Calculations on hole-type charge carriers in LaAsO₃ [P2₁/m, #11] with HSE06 + SOC yield a Seebeck coefficient S at T = 300 K and doping concentration 1e+18 cm⁻³ of 637 μV/K, a Seebeck coefficient S at T = 300 K and doping concentration 1e+19 cm⁻³ of 440 μV/K, a Seebeck coefficient S at T = 300 K and doping concentration 1e+20 cm⁻³ of 249 μV/K and a Seebeck coefficient S at T = 300 K and doping concentration 1e+21 cm⁻³ of 97 μV/K.
Calculations on interstitial Ti in MgO [Fm-3m] with DD-RSH-CAM (remark: further charges may be stable) yield a (+2/+1) double donor level above the valence band of 6.71 eV and a (+2/+1) double donor level below the conduction band of 1.86 eV.
With DFT-r2SCAN, we obtain for the VSb₂/GaN(101̄0) interface an interfacial energy σ of 1.18 J/m².
With DFT-r2SCAN, we obtain for Hf₂ZnC [R3̄m, #166] a lightness in the CIE L*a*b* color space of 70, a CIELAB red-green coordinate a* of 7, a CIE b* of -1 and a CIELAB chroma C* of 7.
Calculations on CsRuCl₆ [R3̄m, #166] with r2SCAN + SOC yield a MAE/V of 0.15 MJ/m³ and a magnetocrystalline anisotropy energy of 0.21 meV per magnetic atom.
With PET-OMAD-S (machine-learned potential), we obtain for ZrSc₂Pt₃Cd₃ [Amm2, #38] an E_f of -0.73 eV per atom.
Calculations on Fe₃ZnAl₄ [P4/mmm, #123] with DFT-r2SCAN yield a ρλ along the worst axis of 17.8 ×10⁻¹⁶ Ω m² and a spin polarization of the current of -25 %.
With r2SCAN with hybrid band edges, we obtain for amorphous ZrO₂ on InGaP₂ (remark: a learned potential made the glass; this method failed its lab check) a conduction band offset of ZrO₂ with respect to InGaP₂ of 1.268 eV and a valence band offset of InGaP₂ with respect to ZrO₂ of 2.438 eV.
Calculations on C₂₃H₂₈N₂O₅ [C2, #5] with r2SCAN+rVV10 yield a V/N of 8.8 Å^3/atom.
With DFT-r2SCAN, we obtain for HfTiSi2 [P21/m] a V/N of 15.9 Å^3/atom.
With SOGGA, we obtain for LaRuSi3 [Fmm2] a V/N of 17.5 Å^3/atom.
With MS-B86bl, we obtain for a (110)-oriented surface of BaSrSi [F4̄3m, #216] (8.2 Å slab) a conduction band minimum below the vacuum level of 2.44 eV.
With DFT-r2SCAN, we obtain for Tl₂PdCr₂S₆ [C2/m, #12] a spacing between the uppermost valence band and the next one of like spin of 0.15 eV.
With DFT-r2SCAN, we obtain for nickelphosphide (trinickel phosphide) (temperature: 300 K) a size of cubic forces relative to harmonic forces in per cent for classical thermal motion of 20, a four-phonon percentage of the total scattering rate of heat-carrying phonons of 6 and a percentage of κ_lat carried by phonon coherences of 12.
Calculations on MnOs [Pm3̄m, #221] with DFT-r2SCAN yield a magnetization M of 1.51 μ_B/atom.
Calculations on a P-on-W substitution in 2H-tungsten(IV) selenide (at the chemical potential limit most favorable to the defect) with r2SCAN+rVV10 with HSE06 band edges (remark: further charges may be stable) yield a ΔEf(q = +1) with the Fermi energy at the VBM of 2.67 eV, a ΔEf(q = 0) with the Fermi energy at the VBM of 2.61 eV and a ΔEf(q = -1) with the Fermi energy at the VBM of 3.13 eV.
Calculations on a Sb-on-Ag antisite defect in alpha-silver antimony disulfide [C2/c, #15] (Wyck. 4e, frac. coords 0 0.49 0.25, defect's lowest-energy growth limit) with r2SCAN with HSE06 band edges yield a ΔEf(q = +2) with the Fermi energy at the VBM of -0.84 eV, a ΔEf(q = +1) with the Fermi energy at the VBM of 0.36 eV, a ΔEf(q = 0) with the Fermi energy at the VBM of 1.32 eV, a ΔEf(q = -1) with the Fermi energy at the VBM of 2.96 eV and a ΔEf(q = -2) with the Fermi energy at the VBM of 4.61 eV.
Calculations on CaIn₂SnO₆ [R3, #146] with DFT-r2SCAN yield a vibrational free energy at 50 K of 62 meV atom⁻¹, a vibrational free energy at 100 K of 61 meV atom⁻¹, a vibrational free energy at 200 K of 52 meV atom⁻¹, a vibrational free energy at 298 K of 35 meV atom⁻¹, a vibrational free energy at 600 K of -53 meV atom⁻¹ and a vibrational free energy at 1000 K of -226 meV atom⁻¹.
Calculations on SiF₄ (silicon(IV) fluoride) [I4̄3m, #217] (pressure: 8 GPa) with r2SCAN+D3(BJ) yield a calculated band gap of 9.05 eV.
With HISS, we obtain for a (101̄0)-oriented surface of BaRuV₂O₈ [P3̄m1, #164] (4.8 Å slab) a magnetization M of 0.17 μ_B/atom.
With r2SCAN+rVV10 with HSE06 band edges, we obtain for a Te-on-As substitution in Ba₂SrAs₄ [Fdd2, #43] (16b site (0.09, 0.33, 1.0), under growth conditions most favorable to the defect) a ΔHf (EF = E_VBM + Eg/2) of 0.93 eV.
With PET-MAD-S 1.6 (machine-learned potential), we obtain for Al₄GaPAs₄ [R3m, #160] a V/N of 22.4 Å^3/atom.
Calculations on HfSn₄SSe₉ [Cm, #8] with PET-MAD-S 1.6+D3(BJ) (machine-learned potential) yield an E_f of -0.65 eV per atom.
Calculations on BeCdGeS₃O [P1, #1] (biaxial ε∥ = +2%, (010) plane) with DFT-PBEsol yield a calculated minimum vertical band gap of 1.865 eV.
Calculations on K₂TcI₆ (potassium hexaiodotechnetate) [P2₁/c, #14] with r2SCAN+rVV10 yield a Pugh's ratio B/G of 2.71, a longitudinal speed of sound of 2.19 km/s, a vt of 1.09 km/s, an average sound velocity of 1.22 km/s, a θ_Debye of 108 K and a minimal lattice thermal conductivity (k_min) of 0.21 W m-1 K-1.
With mBEEF, we obtain for Cu₂AlBSe₄ [I4̄, #82] an E_f of -0.41 eV per atom.
Calculations on the (10-11) surface of Cu7Al6 [R-3m] (4.1 Å film) with DFT-r2SCAN yield a mean distance to the closest neighbouring atom of 2.468 Å, a geometric slab thickness excluding atomic radii of 3.197 Å and a shortest nearest-neighbor distance of 2.376 Å.
With DFT-r2SCAN, we obtain for Y₅MgRh₆ [Immm, #71] a second-order elastic constant C11 of 171 GPa, a second-order elastic constant C12 of 86.1 GPa, a second-order elastic constant C13 of 90.1 GPa, a second-order elastic constant C22 of 176 GPa, a second-order elastic constant C23 of 87.9 GPa and a second-order elastic constant C33 of 172 GPa.
Calculations on MnAu9Ag2 [P4/mmm] with HSEsol (remark: not the ground state) yield a highest spin magnetic moment among all atomic sites of 4.613 Bohr magnetons.
With r2SCAN with HSE06 band edges, we obtain for a K-on-Ba substitution in BaPd(SO₄)₂ [C2/m, #12] (remark: further charges may be stable) a N_unpaired (q = 0) of 1 and a N_unpaired (q = -1) of 0.00.
Calculations on Na5As3 [P4/mmm] with DFT-r2SCAN yield a magnetization M of 0.00 μ_B/atom.
With DFT-PBEsol, we obtain for Ba₂HfS₂Te₂ [I4/mmm, #139] a frequency of the lowest Γ-point optical mode (negative values denote imaginary frequencies) of 49.86 cm^-1.